Calculated properties

With DFT-r2SCAN, we obtain for ordered In₀.₅Ga₀.₅Te (I222, No. 23) (P = 1 GPa) a longest Ga bond length in the first coordination shell of 3.598 Å and a relative volume variation of -3.772 %.